Computed values

According to r2SCAN+rVV10 shifted to the HSE06 gap, orthorhombic KCeUS<sub>4</sub> in Imma has a computed excess of the optical onset over the energy gap of 0.14 eV, a direct-transition absorption onset at α = 10 × 10⁴ cm⁻¹ of 3.27 eV, an α<sub>direct</sub> at λ = 589 nm of 0.00 per μm and a theoretical maximum power conversion efficiency of a 0.5 μm thick solar cell from direct absorption of 7.8 %. At the r2SCAN shifted to the HSE06 gap level, tetragonal Cd<sub>4</sub>BeS<sub>5</sub> in I-4 shows a computed excess of the optical onset over the energy gap of 0.03 eV, a direct-transition absorption onset at α = 10 × 10⁴ cm⁻¹ of 3.73 eV, an α<sub>direct</sub> at λ = 589 nm of 0.00 per μm and a theoretical maximum power conversion efficiency of a 0.5 μm thick solar cell from direct absorption of 10.0 %. According to r2SCAN+rVV10 shifted to the HSE06 gap, tetragonal CsNdS<sub>4</sub> in P4/nbm (remark: 4f levels left out) has a computed excess of the optical onset over the energy gap of 1.06 eV, a direct-transition absorption onset at α = 10 × 10⁴ cm⁻¹ of 3.66 eV, an α<sub>direct</sub> at λ = 589 nm of 0.00 per μm and a theoretical maximum power conversion efficiency of a 0.5 μm thick solar cell from direct absorption of 3.2 %. According to r2SCAN+U shifted to the HSE06 gap, monoclinic Ba<sub>2</sub>LaMoO<sub>6</sub> in C2/m has a computed excess of the optical onset over the energy gap of 1.70 eV, a direct-transition absorption onset at α = 10 × 10⁴ cm⁻¹ of 3.13 eV, an α<sub>direct</sub> at λ = 589 nm of 0.61 per μm and a theoretical maximum power conversion efficiency of a 0.5 μm thick solar cell from direct absorption of 12.2 %. According to r2SCAN+rVV10 shifted to the HSE06 gap, trigonal LiScPo<sub>2</sub> in P-3m1 has a computed excess of the optical onset over the energy gap of 0.76 eV, a direct-transition absorption onset at α = 10 × 10⁴ cm⁻¹ of 1.83 eV, an α<sub>direct</sub> at λ = 589 nm of 26 per μm and a theoretical maximum power conversion efficiency of a 0.5 μm thick solar cell from direct absorption of 13.2 %. At the r2SCAN+rVV10 shifted to the HSE06 gap level, tetragonal Ba<sub>4</sub>InTe<sub>5</sub> in I4 shows a computed excess of the optical onset over the energy gap of 0.13 eV, a direct-transition absorption onset at α = 10 × 10⁴ cm⁻¹ of 0.59 eV, an α<sub>direct</sub> at λ = 589 nm of 7.8 per μm and a theoretical maximum power conversion efficiency of a 0.5 μm thick solar cell from direct absorption of 7.8 %.